Computed values

crystal, symmetry, method, ΔE_f [eV per atom]
MoP, I41md, DFT (r2SCAN), -0.66